DD-r2SCANH with spin-orbit coupling run on As6S5 [P1] finished: calculated band-gap energy = 2.2 eV
r2SCAN run on orthorhombic V4Mn3Ir [Pmmm] finished: magnitude of the Ir spin magnetic moment with spin-orbit coupling = 0.23 μ_B, total spin moment M_spin with spin–orbit coupling (SOC) = 0.08 μB per formula unit
r2SCAN run on CrSi3 [P-1] finished: volumetric mass density = 4.40 g/cm3, formation energy ΔEcp relative to the most competing phases = 233 meV per atom, cohesive energy (E_coh) = 4.34 eV per atom, density of states at the Fermi level = 0.05 per eV per atom
r2SCAN run on tetragonal Sr2PdPt4Ge3 [P-4m2] finished: E_form = -0.8 eV per atom
HSE06 run on cubic ZrOS, (111) surface plane, terminated by 3 O over Zr, from the bulk band edges finished: CBM depth below vacuum = 3.2 eV
r2SCAN+rVV10 run on I-Cu2WS4 [I-42m] finished: volume per atom = 21 Å3/atom
r2SCAN run on monoclinic Mg3Pd2Ga4 [C2/m] finished: real part of the dielectric function at 633 nm = -8.4, optical dielectric constant (imaginary part, 633 nm) = 24
r2SCAN+D3(BJ)-ATM run on Cd8S6TeSe [Pm] finished: volume per atom = 27 Å3/atom
r2SCAN run on rhombohedral MnCr2VTe6 [R-3] finished: highest magnetic moment on any atom = 4.15 μ_B, saturation magnetization = 0.54 T, Fermi-level spin polarization magnitude = 88 %, energy of the lowest non-ferromagnetic order relative to the ferromagnetic state = 50 meV per magnetic atom
r2SCAN run on tetragonal LaRhCuGa2 [I-4m2] finished: plasma frequency = 4.32 eV, Fermi velocity vF (rms) = 3.53 ×10⁵ m/s, figure of merit ρ0λ = 11.3 ×10⁻¹⁶ Ω m², smallest intraband plasma frequency = 4.19 eV, maximum Drude plasma frequency = 4.57 eV, resistivity–mean free path product along the best axis = 11.0 ×10⁻¹⁶ Ω m²
LDA run on orthorhombic BaSr2S3 [Immm] finished: calculated band-gap energy = 1.7 eV
r2SCAN with spin–orbit coupling run on tetragonal MgGaAlS4 [I-4] finished: energy separation of the spin-split valence bands = 3 meV, energy separation of the spin-split conduction bands = 0.00 meV
r2SCAN+rVV10 run on rhombohedral Sn4BiSb2 [R-3m], Mössbauer hyperfine parameters of 119Sn finished: average Mössbauer isomer shift (IS) referenced to CaSnO3 or SnO2 = 2.69 mm/s
MACE-MPA-0 (machine-learned potential) run on trigonal Ba3Mn2FeO9 [P3m1] (remark: doubtful) finished: arithmetic mean of the Voigt and Reuss shear moduli = 70.19 GPa, Young's modulus (Voigt–Reuss–Hill average) = 174.8 GPa, single-crystal elastic constant C11 = 217.4 GPa, single-crystal elastic constant C12 = 68.61 GPa, single-crystal elastic constant C13 = 56.48 GPa, single-crystal elastic constant C33 = 231.7 GPa
r2SCAN run on tetragonal Ba2MgAgAu [P4/nmm] finished: daylight transmission at 10 nm thickness = 50 %, hyperbolic window width = 0.00 eV, average imaginary part of the interband relative permittivity (800–2500 nm) = 33
PBEsol run on tetragonal Hf2Mn [I4/mmm], lattice fixed to that of Ta2Mn finished: wavenumber of the lowest-lying optical phonon at the Brillouin zone centre (negative if imaginary) = 111.1 cm-1
r2SCAN run on cubic RbSrCoH6 [F-43m] finished: main component Vzz of the EFG tensor at Rb = 0.00 ×10²¹ V/m², main component Vzz of the EFG tensor at Sr = 0.00 ×10²¹ V/m², main component Vzz of the EFG tensor at Co = 0.00 ×10²¹ V/m², main component Vzz of the EFG tensor at H = 0.98 ×10²¹ V/m², EFG asymmetry (H) = 0.04, H NQCC (absolute value) = 0.067 MHz
PBEsol run on ZnInSn [P4/nmm] finished: volumetric mass density = 7.033 g/cm3, average nearest-neighbour interatomic distance = 2.771 angstrom, ⟨d⟩ from the Sn site to its 8 NNs = 3.025 angstrom
HSE06 run on tetragonal PrNd4N5 [I4] (remark: 4f levels left out) finished: calculated minimum vertical gap between the valence and conduction bands = 0.71 eV
PET-OMAD-S (machine-learned potential) run on HfZr2Pt4As4 [I-42m] finished: wavenumber of the lowest-lying optical phonon at the Brillouin zone centre (negative if imaginary) = 69.78 cm-1
HSE06 run on MoMnAl [I4mm] finished: wavenumber of the lowest-lying optical phonon at the Brillouin zone centre (negative if imaginary) = 232.8 cm-1
r2SCAN run on Ti5CO2N2 [R-3m] (remark: metallic, and in good metals electrons carry most of the heat) finished: K/G = 1.72, longitudinal sound velocity vL = 9.19 km s⁻¹, transverse elastic wave velocity vt = 5.26 km s⁻¹, mean sound speed = 5.84 km s⁻¹, characteristic Debye temperature Θ = 814 K, minimum lattice thermal conductivity κ_min = 2.4 W/(m K)
r2SCAN run on cubic YCoZn4 [F-43m] finished: plasma frequency = 0.43 eV, Fermi velocity vF (rms) = 1.50 ×10⁵ m/s, figure of merit ρ0λ = 439 ×10⁻¹⁶ Ω m²
r2SCAN+rVV10 run on tetragonal NbRu5CoAl5 [I-4m2], at 12 GPa finished: volume per atom = 13 Å3/atom